{"compound": "PtAu2Zn", "space_group": "P4/mmm", "method": "MACE-MPA-0 (machine-learned potential)", "atomic volume [Å^3/atom]": 16.4}
{"compound": "CoMnTeO6", "space_group": "P4_2nm, no. 102", "method": "r²SCAN+U", "phonon free energy at 50 K [meV/atom]": 74, "phonon free energy at 100 K [meV/atom]": 74, "phonon free energy at 200 K [meV/atom]": 68, "phonon free energy at 298 K [meV/atom]": 55, "phonon free energy at 600 K [meV/atom]": -19, "phonon free energy at 1000 K [meV/atom]": -171}
{"compound": "KCu2H3", "space_group": "Cmcm, no. 63", "method": "r²SCAN shifted to the HSE06 gap", "direct optical absorption onset E_onset at 1 μm⁻¹ [eV]": 3.00, "calculated absorption onset energy minus bandgap [eV]": 0.34, "direct optical absorption onset E_onset at 10 μm⁻¹ [eV]": 3.18, "direct-transition absorption coefficient α(589 nm) [per μm]": 0.00, "theoretical maximum power conversion efficiency of a 0.5 μm thick solar cell from direct absorption [%]": 3.9}
{"compound": "Zr5Ge2As", "space_group": "I4/mcm, no. 140", "method": "DFT-r2SCAN", "real permittivity ε′ at 633 nm": 3.7, "ε″(633 nm)": 16}
{"compound": "Zr(CO3)2", "space_group": "Fdd2", "method": "r²SCAN+rVV10", "total magnetic moment per atom [Bohr magnetons per atom]": 0.00}
{"compound": "MnCuSi", "space_group": "Cm, no. 8", "method": "PBEsol+DMFT", "largest paramagnetic-state d-shell local moment at long times [μ_B]": 1.688, "largest instantaneous d-electron local moment [μ_B]": 2.432}
{"compound": "Sr2PdAuAl4", "space_group": "Amm2, no. 38", "method": "DFT-r2SCAN", "spectral width of the hyperbolic regime [eV]": 0.00, "avg. Im ε_inter for λ from 800 to 2500 nm": 29}
{"compound": "SnO2", "space_group": "Fd-3m", "system": "-2.4% uniaxial strain along [110]", "method": "DFT-PBEsol", "strain energy [meV/atom]": 4.098, "longitudinal stress in uniaxial tension (+) or compression (−) [GPa]": -3.552}
{"compound": "huanzalaite (MgWO4)", "method": "DD-r²SCANH with spin-orbit coupling", "calculated E_gap [eV]": 5.86, "measured": "band gap 4.06 eV (wolframite, direct, optical absorption)"}
{"compound": "cubic Rb2GeF6", "method": "DFT-r2SCAN", "average phonon frequency of the Rb atoms [cm⁻¹]": 78, "average phonon frequency of the Ge atoms [cm⁻¹]": 309, "average phonon frequency of the F atoms [cm⁻¹]": 309}
{"compound": "Ga6AlAs7", "space_group": "R3, no. 146", "method": "DFT-r2SCAN", "atomic volume [Å^3/atom]": 22.8}
{"compound": "KSbF6", "space_group": "P4_2/mcm, no. 132", "system": "electrons as charge carriers", "method": "r²SCAN + spin-orbit coupling", "absolute Seebeck coefficient S(T = 600 K) at doping level N = 1e+18 cm⁻³ [μV K⁻¹]": -571, "absolute Seebeck coefficient S(T = 600 K) at doping level N = 1e+19 cm⁻³ [μV K⁻¹]": -374, "absolute Seebeck coefficient S(T = 600 K) at doping level N = 1e+20 cm⁻³ [μV K⁻¹]": -187, "absolute Seebeck coefficient S(T = 600 K) at doping level N = 1e+21 cm⁻³ [μV K⁻¹]": -52}
{"compound": "YCo(CN)6", "space_group": "P6_3/mmc, no. 194", "system": "p-type carriers", "method": "r²SCAN + spin-orbit coupling", "remark": "The holes are so heavy that they may hop rather than move in bands, which the calculation assumes", "absolute Seebeck coefficient S(T = 600 K) at doping level N = 1e+18 cm⁻³ [μV K⁻¹]": 776, "absolute Seebeck coefficient S(T = 600 K) at doping level N = 1e+19 cm⁻³ [μV K⁻¹]": 578, "absolute Seebeck coefficient S(T = 600 K) at doping level N = 1e+20 cm⁻³ [μV K⁻¹]": 379, "absolute Seebeck coefficient S(T = 600 K) at doping level N = 1e+21 cm⁻³ [μV K⁻¹]": 182}
{"compound": "Rh2O3", "space_group": "Pbcn", "system": "(001) surface", "method": "DFT-r2SCAN", "surface energy γ [J/m²]": 1.89}
{"compound": "SrCaAuSb", "space_group": "F-43m, no. 216", "method": "r²SCAN+rVV10 and r²SCAN", "remark": "signs depend on the cell's orientation", "piezoelectric charge constant (d14) [pC/N]": -2.4}
{"compound": "Si0.57Ca0.43O1.57 glass", "method": "r²SCAN+rVV10", "remark": "a learned potential made the glass", "mean Born effective charge of calcium [e]": 2.35, "mean Born effective charge of oxygen [e]": -1.76, "mean Born effective charge of silicon [e]": 3.08}